{"compound": "Ca₄AsTe₂Cl", "space_group": "P2/m, no. 10", "method": "r2SCAN+rVV10", "conduction-band effective mass along b [m_e]": 0.31, "effective mass of electrons in the [101] direction [m_e]": 0.32, "effective mass of electrons in the [10−1] direction [m_e]": 1.1}
{"compound": "C12H14N2NiO8", "space_group": "P-1", "method": "r2SCAN+rVV10 shifted to the HSE06 gap", "E_onset (direct absorption, α = 1/μm) [eV]": 3.75, "calculated absorption threshold measured from the band-gap energy [eV]": 0.33, "E_onset (direct absorption, α = 10/μm) [eV]": 4.48, "absorption coefficient at 589 nm from direct transitions [per μm]": 0.00, "ideal solar conversion efficiency of a 0.5 micron thick PV cell without phonon-assisted absorption [%]": 0.5}
{"compound": "K₂MnF₅·H₂O", "space_group": "P2₁/m, no. 11", "method": "r2SCAN+U shifted to the HSE06 gap", "index of refraction for b-polarized light (589 nm)": 1.44, "refractive index (589 nm, 25° from c)": 1.47, "index of refraction at 589 nm along a principal axis tilted 19° from a": 1.48, "expt.": "refractive index = 1.431 (single crystal, at 486 nm, greatest principal value)"}
{"compound": "Mn₃FeSn₂(PO₄)₆", "space_group": "P1, no. 1", "method": "r2SCAN+U", "magnetic polarization J [T]": 0.24}